| crystal | space group | method | mean Bader charge (Sc) [e] | mean Bader charge (In) [e] | mean Bader charge (Sn) [e] |
|---|---|---|---|---|---|
| SnIn3Sc4 | #25 | r2SCAN meta-GGA | 1.46 | -1.41 | -1.59 |